Simulation summary

Hf3Ti2TaN6 (P6_3/mmc, no. 194) by DFT-r2SCAN => density 11.48 g/cm³, energy above competing phases 91 meV/atom, cohesive energy 7.17 eV/atom, states at Fermi level 0.29 per eV per atom
HfHg (P4/nmm, no. 129) by r2SCAN+rVV10 => density 14.96 g/cm³, energy above competing phases 28 meV/atom, cohesive energy 3.85 eV/atom, states at Fermi level 0.67 per eV per atom
ScGaN2 (R3m, no. 160) by DFT-r2SCAN => density 4.595 g/cm³, mean distance to the nearest neighbour 1.996 Å, lattice constant a 3.307 Å, lattice constant c 32.67 Å, mean distance from the Ga site to its 4 nearest neighbours 1.991 Å
Sc3Rh4Cd (R-3m) by DFT-r2SCAN => density 8.36 g/cm³, energy above competing phases 1 meV/atom, cohesive energy 5.26 eV/atom, states at Fermi level 0.25 per eV per atom